Within HISS, Ca2Ge4Se3S3 (space group P2/m) is found to have a volume of the conventional unit cell of 271.4 Å³ and a number of formula units Z of 1. intermetallic La$_3$Cu$_2$ (space group R$\bar{3}$) was studied in r2SCAN, where its volume of the conventional unit cell (hexagonal axes) equals 1232 Å³, its number of formula units Z equals 9 and its volume per atom equals 27.38 Å³. Within PBEsol, HfZrO4 (space group P21/m) is found to have a volume of the conventional unit cell (12 atoms) of 132.3 Å³. Sc2Al (space group P63/mmc) was studied in PBEsol, where its volume of the conventional unit cell equals 124.1 Å³ and its number of atoms in the cell equals 6. Within PBEsol, PdZnPb$_2$O$_6$ (palladium zinc lead oxide) (space group R3) is found to have a volume of the conventional unit cell (hexagonal axes, Z = 3) of 377.9 Å³. Ba$_6$Nb$_5$S$_{17}$ (barium niobium sulfide) (space group P1) was studied in r2SCAN+rVV10, where its volume of the conventional unit cell equals 687.4 Å³ and its number of atoms in the cell equals 28. Within SevenNet-0 (machine-learned potential), K$_2$CdSi (potassium cadmium silicide) (space group Cmcm) is found to have a volume of the conventional unit cell (Z = 4) of 529.1 Å³ and a volume per atom of 33.07 Å³. CaMg$_3$O$_4$ (calcium magnesium oxide) (space group Pm$\bar{3}$m) was studied in PET-OMAD-S (machine-learned potential), where its volume of the conventional unit cell equals 85.10 Å³, its number of formula units Z equals 1 and its volume per atom equals 10.64 Å³. Within PBEsol, WGe (tungsten germanide) (space group P$\bar{6}$m2) is found to have a volume of the conventional unit cell (Z = 1) of 31.25 Å³. intermetallic SrPdZnGa$_2$ (space group I$\bar{4}$m2) was studied in GAM, where its volume of the conventional unit cell equals 218.4 Å³ and its number of formula units Z equals 2. Within PBEsol, ordered Ge$_{0.75}$Si$_{0.25}$O$_2$ (space group Pmmm) is found to have a volume of the conventional unit cell (12 atoms) of 108.3 Å³ and a volume per atom of 9.027 Å³. Within optB86b-vdW, intermetallic CoGaAl (space group F$\bar{4}$3m) is found to have a volume of the conventional unit cell of 177.4 Å³ and a number of atoms in the cell of 12.